{"compound": "Co2PdSn4", "space_group": "C2/m", "method": "PBEsol", "E_form [eV atom⁻¹]": -0.26}
{"compound": "La2Co2Ga", "space_group": "P4/mbm", "method": "r²SCAN", "E_form [eV atom⁻¹]": -0.12}
{"compound": "Ag4Mg3Sc", "space_group": "P4/mmm", "method": "LDA", "E_form [eV atom⁻¹]": -0.28}
{"compound": "BaS4Ti", "space_group": "C2/c", "method": "r2SCAN+rVV10", "E_form [eV atom⁻¹]": -1.52}
{"compound": "Cs3F12Pb4", "space_group": "Im-3m", "method": "r²SCAN", "E_form [eV atom⁻¹]": -2.62}
{"compound": "As2LaPd2Sr", "space_group": "P-3m1", "method": "LDA", "remark": "doubtful: it includes the strain energy of another functional's geometry", "E_form [eV atom⁻¹]": -1.12}
{"compound": "K3Cm(PO4)2", "space_group": "P21/m", "method": "r²SCAN", "E_form [eV atom⁻¹]": -2.77}
{"compound": "Ge3InIr4Y2", "space_group": "P-4m2", "method": "AM05", "remark": "doubtful: it includes the strain energy of another functional's geometry", "E_form [eV atom⁻¹]": -0.66}
{"compound": "Y0.9La0.1NbO4", "space_group": "C2/c", "system": "disordered solid solution", "method": "r²SCAN", "E_form [eV atom⁻¹]": -3.46}
{"compound": "Er3Co4Ga4", "space_group": "I-43m", "method": "r²SCAN", "E_form [eV atom⁻¹]": -0.41}
{"compound": "PtSSe", "space_group": "Pm", "system": "ordered Pm structure with 46% unlike-atom pairs", "method": "r2SCAN+D3(BJ)", "E_form [eV atom⁻¹]": -0.46}
{"compound": "Mn3Ni2Pa", "space_group": "Amm2", "method": "r²SCAN", "E_form [eV atom⁻¹]": -0.16}